First-principles data

formula  space group  method  result
W2O5Cl2  C2/m  r2SCAN+D4  unit-cell volume (18 atoms) 320.9 Å³; volume per atom 17.83 Å³
Sn2AgNi2  P3m1  PBEsol  volume of the unit cell 83.00 Å³; number of atoms in the cell 5
Sb  Pm-3m  SCAN  cell volume V (1 atom) 28.98 Å³; volume per atom 28.98 Å³
ScOI  P2_1/c  r2SCAN+rVV10  conventional cell volume 271.4 Å³; number of formula units Z 4; volume per atom 22.62 Å³
Ti5Sc3SbO16  C2/m  r2SCAN  unit cell volume 1255 Å³; number of atoms in the cell 100
BaLiP  P-6m2  PBE  unit cell volume (3 atoms) 76.17 Å³
SnNiY2O6  P4/mmm  PBEsol  unit cell volume 118.5 Å³; number of atoms in the cell 10
Sn3Zr3N8  R3  MACE-MPA-0 (machine-learned potential)  cell volume (hexagonal axes) 670.5 Å³; number of atoms in the cell 42
Ru3Hf2Sb2  R3m  optB86b-vdW  volume of the unit cell (hexagonal axes, Z = 3) 380.1 Å³; volume per atom 18.10 Å³
NiTaH  Amm2  MACE-MPA-0 (machine-learned potential)  unit cell volume 61.48 Å³; number of formula units Z 2
Y2Pt2Ga3  P-1  PET-MAD-S 1.6 (machine-learned potential)  unit cell volume (7 atoms) 132.8 Å³
InCsF3  Fm-3m  r2SCAN+rVV10  unit cell volume 808.0 Å³; number of atoms in the cell 40